With r2SCAN, we obtain for the (100) facet of La4BBrCl4 (No. 12) (film 8.6 angstroms in thickness) a surface energy of 0.1 J/m². Calculations on the (001) surface of BaIBr (Pnma) with r²SCAN+rVV10 yield a surface energy of 0.4 J/m². Calculations on the (21-30) facet of Y2AgAlO5 (yttrium silver aluminum oxide) (No. 187) with r2SCAN yield a surface energy of 1.0 J/m². With r2SCAN, we obtain for the (211) facet of Ta6AlSb (tantalum aluminum antimonide) (No. 200) a surface energy of 2.1 J/m². With r2SCAN, we obtain for the (110) facet of Y6In2C (yttrium indium carbide) (No. 225) (terminated by half a plane of Y, with Y2In2C beneath) a surface energy of 1.2 J/m². With HSE06, we obtain for the (111) facet of Pd-Zn compound PdZn3 (No. 221) (film 4.4 angstroms in thickness) (remark: doubtful: it includes the strain energy of another functional's geometry) a surface energy of 0.8 J/m². Calculations on the (01-12) facet of YBi2AlO6 (yttrium bismuth aluminum oxide) (No. 146) with r2SCAN yield a surface energy of 0.7 J/m². With r²SCAN+rVV10, we obtain for the (111) facet of Mn-Ir compound MnIr5 (No. 10) a surface energy of 2.8 J/m². With r²SCAN+rVV10, we obtain for the (013) facet of BaAu2As4 (barium gold arsenide) (No. 70) a surface energy of 0.7 J/m². With r2SCAN, we obtain for the (203) facet of Pt-Cu compound Pt2Cu (No. 62) a surface energy of 1.7 J/m². Calculations on the (001) surface of CdZn3Sb8 (P21) with r²SCAN+rVV10 yield a surface energy of 0.4 J/m². Calculations on the (011) facet of NaFe4N4 (sodium iron nitride) (No. 1) with r2SCAN yield a surface energy of 1.1 J/m². Calculations on the (100) facet of Mg2TaN3 (magnesium tantalum nitride) (No. 36) with r2SCAN yield a surface energy of 1.3 J/m². With r2SCAN, we obtain for the (11-20) facet of Co-Pt-Ni compound Co4PtNi3 (No. 160) (film 5.1 angstroms in thickness) a surface energy of 2.3 J/m². With r2SCAN, we obtain for the (2-1-11) facet of Cr2Te3 (chromium telluride) (No. 163) a surface energy of 0.6 J/m². Calculations on the (101) facet of CuMg2GaS4 (copper magnesium gallium sulfide) (No. 121) (terminated by half a plane of Cu, with S beneath) with r2SCAN yield a surface energy of 0.7 J/m².